DFT results

With DFT-r2SCAN, we obtain for Ti₂NSb (space group R3m) a cell volume V (hexagonal axes, 12 atoms) of 173.7 Å³.
With r2SCAN+U, we obtain for V₅F₁₁ (space group P2₁/c) a cell volume V of 924.8 Å³, a number of formula units Z of 4 and a volume per atom of 14.45 Å³.
With DFT-r2SCAN, we obtain for PtCu₅Al₂ (space group Pbam) a cell volume V (Z = 2) of 201.3 Å³.
With SevenNet-l3i5 (machine-learned potential), we obtain for Hf3Al3C5 (space group P63/mmc) a cell volume V (Z = 2) of 264.0 Å³.
With DFT-HSE06, we obtain for YCuAu₂ (space group I4/mmm) a cell volume V (Z = 2) of 154.1 Å³ and a volume per atom of 19.27 Å³.
With DFT-r2SCAN, we obtain for NaAlP₂S₆ (space group Fdd2) a cell volume V (80 atoms) of 1886 Å³ and a volume per atom of 23.57 Å³.
Calculations on zincblende zinc sulfide with PET-OMAD-S (machine-learned potential) yield a cell volume V (8 atoms) of 153.8 Å³.
With r2SCANh, we obtain for TiSnSi2Se6 (space group R3) a cell volume V (hexagonal axes, Z = 3) of 777.3 Å³.